First-principles data

Task: estimate the r²SCAN result for InO [I4/mmm] (at 600 K).
Answer: a-axis lattice thermal conductivity of a single 100 nm grain 7.5 W/m-K, b-axis κ_ph within one 100 nm crystallite 7.5 W/m-K and κ_L along c in a single 100 nm grain 4.9 W/m-K

Task: estimate the r²SCAN result for WCoNi [Imm2].
Answer: E_f 0.07 eV per atom

Q: What does r²SCAN give for Ta5Ru6Ga [Immm]?
A: The theoretical electronic band gap E_g with SOC included is 0.00 eV.

Q: What does HSE06+D3(BJ) give for NbPt2S5Se [P3m1]?
A: The D(E) averaged from about 0.2 eV below to about 0.2 eV above E_F is 0.219 states/eV per atom.

Task: estimate the r2SCAN+rVV10 result for CrO3 (chromium(VI) oxide) [C2/c].
Answer: occupation n_3d per Cr atom 3.9, occupied Cr 3d band centre relative to the VBM -3.52 eV, occupation n_2p per O atom 4.5 and occupied O 2p band centre relative to the VBM -2.15 eV

Task: estimate the r²SCAN result for antiperovskite Cr3AsN.
Answer: orbital-resolved DOS at E_F for Cr 3d (eV⁻¹ per Cr atom) 0.77, orbital-resolved DOS at E_F for As 4s (eV⁻¹ per As atom) 0.010, orbital-resolved DOS at E_F for As 4p (eV⁻¹ per As atom) 0.14 and orbital-resolved DOS at E_F for N 2p (eV⁻¹ per N atom) 0.081

Q: What does r²SCAN give for TiAsTe [Immm]?
A: The DOS(E_F) (with SOC) is 0.11 per eV per atom.

Q: What does r²SCAN give for Hf2Rh2Au [P4/mbm]?
A: The average interband dielectric loss factor ε″ over the 800–2500 nm band is 43.

Q: What does r2SCAN+rVV10 give for BaCu2Sb4 [Fddd]?
A: The nearest-neighbour Cu–Sb distance is 2.54 Å and the nearest-neighbour Ba–Sb distance is 3.66 Å.

Q: What does r²SCAN give for V3Cr2 [I4/mmm]?
A: The interband contribution to ε_2 at 0.5 eV is 33, the interband contribution to ε_2 at 0.75 eV is 15, the interband contribution to ε_2 at 1 eV is 15, the interband contribution to ε_2 at 1.25 eV is 19, the interband contribution to ε_2 at 1.5 eV is 27 and the interband contribution to ε_2 at 2 eV is 29.

Q: What does r²SCAN give for CeSi5 [Immm]?
A: The theoretical energy gap is 0.00 eV.

Q: What does r2SCAN+rVV10 give for C12H14N2O2S [P21]?
A: The mean atoms-in-molecules (AIM) basin volume for C is 9.0 Å^3, the mean atoms-in-molecules (AIM) basin volume for H is 5.8 Å^3, the mean atoms-in-molecules (AIM) basin volume for O is 15.1 Å^3, the mean atoms-in-molecules (AIM) basin volume for N is 11.6 Å^3 and the mean atoms-in-molecules (AIM) basin volume for S is 30.5 Å^3.

Q: What does r2SCAN with HSE06 band edges give for Zr5Si3 in contact with Ga2AsP (001) (remark: this method failed a lab check: a barrier's change between two contacts on one III–V crystal; this method failed a lab check: a barrier's change between two nitrides or other such compounds on Si or Ge)?
A: The Φ_Bn is 0.901 eV and the Φ_Bp is 0.906 eV.

Q: What does GGA-PBEsol give for MgZn3Se3Te [Pmm2] (on the lattice of CdZn3Se3Te)?
A: The min. optical phonon freq. at Γ (imag. as negative) is 47.77 cm⁻¹.

Task: estimate the r²SCAN result for CsSbO3 [Fd-3m].
Answer: theoretical energy gap 0.92 eV

Task: estimate the r2SCAN with spin–orbit coupling result for Hg(HF2)2 [Fddd].
Answer: magnitude of the valence-band spin splitting 0.00 meV, spin-splitting parameter α of the valence band 0.00 eV Å, spin-splitting energy ΔE (CB) 0.00 meV and conduction-band spin-splitting coefficient α 0.00 eV Å